Calculated properties

crystal & space group & method & result \\
\hline
cubic RbClO$_{4}$ & - & DFT-r2SCAN & average electronic dielectric constant 2.07 \\
Y2(CN2)3 & C2/m & DFT-r2SCAN & average electronic dielectric constant 4.20; average static dielectric constant 10.5; average polar phonon energy 59 meV; mean phonon frequency 74 meV \\
AgInP$_{2}$Se$_{6}$ & P-31c, no. 163 & DFT-r2SCAN & average electronic dielectric constant 7.90; average static dielectric constant 12.8; average polar phonon energy 18 meV; mean phonon frequency 21 meV \\
Na3AlP2 & Ibam & DFT-r2SCAN & average electronic dielectric constant 5.70; average static dielectric constant 15.2; average polar phonon energy 26 meV; mean phonon frequency 25 meV \\
Sr6GaN5 & P63/mcm & DFT-r2SCAN & average electronic dielectric constant 5.38 \\
CdGaSbTe & R3m, no. 160 & r²SCAN+rVV10 and r²SCAN & average electronic dielectric constant 12.17 \\
LiTa3O8 & C2/c & DFT-r2SCAN & average electronic dielectric constant 4.70; average static dielectric constant 25.5; average polar phonon energy 83 meV; mean phonon frequency 47 meV \\
Cu2InGaTe4 & I-4 & r²SCAN+rVV10 and r²SCAN & average electronic dielectric constant 11.56 \\